Computed values

crystal	space group	system	functional	remark	result
NiMn2Se4 (nickel manganese selenide)	C2/m	-	r2SCAN	-	net magnetization 0.9 μ_B/atom
C10H10N8	P21/c	-	r2SCAN+rVV10	-	elastic stiffness C11 18.9 GPa; elastic stiffness C12 12.7 GPa; elastic stiffness C13 13.0 GPa; elastic stiffness C22 25.9 GPa; elastic stiffness C23 13.9 GPa; elastic stiffness C33 41.7 GPa
RbLiPbS2 (rubidium lithium lead sulfide)	C2/m	-	r2SCAN+rVV10	-	ΔHf -1.1 eV/atom
Ag2GaAlS4	I-4	-	PET-OMat-S+D3(BJ) (machine-learned potential)	-	Hill shear modulus 16.85 GPa; E_VRH 46.77 GPa; elastic stiffness c11 89.27 GPa; elastic stiffness c12 63.13 GPa; elastic stiffness c13 62.24 GPa; elastic stiffness c33 75.74 GPa
Cs3In2I7	I4/mmm	-	r2SCAN+rVV10	-	ωp 2.34 eV; square root of the mean-square Fermi velocity 7.95 ×10⁵ m/s; ρ0 × λ 72.1 ×10⁻¹⁶ Ω m²; min. plasma freq. 0.16 eV; maximum plasma frequency 2.86 eV; ρλ product along the best axis 48.2 ×10⁻¹⁶ Ω m²
V-Rh-Cu compound VRh2Cu	P4/mmm	-	r2SCAN	-	minimum V–Rh interatomic distance 2.56 angstrom; minimum Rh–Cu interatomic distance 2.59 angstrom
SnGeO4	I41md	-	r2SCAN	-	conduction-band Fröhlich electron–phonon coupling constant 1.18; electron-polaron binding energy Eb 87 meV; conduction-band polaron mass 0.29 m₀; hole polaron coupling constant (Froehlich alpha) 2.92; polaron binding energy Ep (holes) 222 meV; m_pol (holes) 2.7 m₀
InHfSbO6	P-31c	-	r2SCAN	-	atomic volume 12 Å^3/atom
SrZn2O3 (strontium zinc oxide)	Immm	-	PBEsol	-	min. optical phonon freq. at Γ (imag. as negative) 83.12 cm⁻¹
L12 Fe3Pt	-	-1.5% biaxial strain in the (111) plane	HSE06	doubtful: the cells may be in different spin or electronic states, so their differences needn't come from the stated change	min. optical phonon freq. at Γ (imag. as negative) 112.2 cm⁻¹
cassiterite (SnO2)	-	Zn_{Sn}-Sb_{Sn} associate	HSE06	-	total magnetic moment in charge state +2 3 μ_B; total magnetic moment in charge state +1 2 μ_B; total magnetic moment in charge state 0 1 μ_B; total magnetic moment in charge state -1 0 μ_B
Ga3B3As4Bi2	P3m1	+1.5% uniaxial strain along [11-20]	PBEsol	-	strain-induced change in total energy 1.649 meV/atom; uniaxial stress (+ tensile, − compressive) 1.804 GPa